First-principles data

| Crystal | Symmetry | experiment | Method | Cr spin magnetic moment ms [μ_B] |
|---|---|---|---|---|
| CrF3 | R-3c | ordered moment 3 μB (for Cr, 4.2 K) | r2SCAN+rVV10 | 2.37 |